r²SCAN+rVV10, harmonic gives Au4 Y3 Zn2 (No. 38) a highest r2SCAN phonon frequency of 177 cm^-1, a lattice vibrational entropy (r2SCAN, T = 298 K) of 390.6 J/(mol K), a frequency of the leading phonon instability in r²SCAN (negative, 0 if no mode is unstable) of 0 cm^-1, a single-axis r.m.s. atomic displacement √⟨u²⟩ of Zn at T = 0 K (r2SCAN with van der Waals correction) of 0.0479 Å, an average vibrational frequency of Zn (r2SCAN) of 126 cm^-1 and a zinc mean force constant ⟨F⟩ calculated with r2SCAN of 65 N/m.